Calculated properties

Task: estimate the r²SCAN result for Mn6ZnBi6 [P-62m, No. 189].
Answer: conventional cell volume (Z = 1) 306.3 Å³ and volume per atom 23.56 Å³

Q: What does PET-OMat-S (machine-learned potential) give for Ti3NbN4 [R-3m, No. 166]?
A: The unit cell volume (hexagonal axes, 24 atoms) is 239.1 Å³ and the volume per atom is 9.961 Å³.